tantalum molybdenum selenide (TaMoSe4) in Cm, no. 8, free-standing 2D crystal, 1 layer
functional: MS2
remark: doubtful: it includes the strain energy of another functional's geometry
energy of cleavage: 0.01 J m-2

ordered In0.5Ga0.5S0.25Se0.75 in Cm, no. 8, free-standing 2D crystal, 2 layers
functional: r²SCAN+D3(BJ)
energy of cleavage: 0.27 J m-2

Cu2WS4 in P-42m, sheet, 4 layers
functional: PET-OMAD-S+D3(BJ) (machine-learned potential)
energy of cleavage: 0.60 J m-2

tungsten rhenium sulfide (WReS4) in C2/m, no. 12, free-standing 2D crystal, 2 layers
functional: rev-vdW-DF2
energy of cleavage: 0.42 J m-2